Computed values

When a V_H center in SrMgNiH4 in P213 (site 4a at 0.93 0.93 0.93) is calculated with r2SCAN with HSE06 band edges (remark: further charges may be stable), the luminescence band width at 300 K for capture of an electron by the defect with charge +1 is 0.37 eV.

We ran r2SCAN with HSE06 band edges on a Si_P center in marcasite-type iron diphosphide in Pnnm and found that its luminescence band width at 300 K for capture of an electron by the defect with charge 0 is 0.23 eV.

We ran r2SCAN with HSE06 band edges on a C_N center in magnesium germanium nitride (MgGeN2) in I-42d and found that its PL band width W(300 K) for hole capture by the -1 state is 0.49 eV.

We ran r2SCAN with HSE06 band edges on a H_i center in Sr4Cu2O7 in P21/c and found that its PL band width W(300 K) for hole capture by the 0 state is 0.36 eV.

When a Re_Mo center in ordered W0.875Mo0.125Se2 in P-6m2 is calculated with r2SCAN+rVV10 with HSE06 band edges, the PL band width W(300 K) for hole capture by the 0 state is 0.24 eV.

When a V_La center in H-type lanthanum disilicate (site 2i at 0.24 0.72 0.35) is calculated with r2SCAN with HSE06 band edges (remark: further charges may be stable), the luminescence band width at 300 K for capture of an electron by the defect with charge -2 is 0.77 eV.

We ran r2SCAN with HSE06 band edges on a V_F center in rhodium trifluoride (RhF3) in R-3c and found that its PL band width W(300 K) for hole capture by the -1 state is 0.31 eV.

When Sb on Ge's site in chalcopyrite ZnGeP2 in I-42d is calculated with r2SCAN with HSE06 band edges, the PL band width W(300 K) for hole capture by the 0 state is 0.32 eV.

When a Ni_Ba center in tetragonal perovskite BTO is calculated with DFT-HSE06 (remark: By its imaginary polar vibration the perfect crystal would distort at 0 K, and these numbers are for the undistorted form), the luminescence band width at 300 K for capture of an electron by the defect with charge +1 is 0.65 eV.

When N on O's site in MgZnO2 in Pmc21 (site 2a at 0 0.16 0.62) is calculated with DFT-HSE06, the PL band width W(300 K) for hole capture by the -1 state is 0.58 eV.

We ran r2SCAN with HSE06 band edges on F on O's site in Li4InAsO6 in C2 (site 4c at 0.22 0.01 0.73) and found that its PL band width W(300 K) for hole capture by the -1 state is 0.78 eV.

When Ni on Zn's site in ZrCuSiAs-type LaZnAsO in P4/nmm is calculated with r2SCAN with HSE06 band edges, the luminescence band width at 300 K for capture of an electron by the defect with charge 0 is 0.26 eV.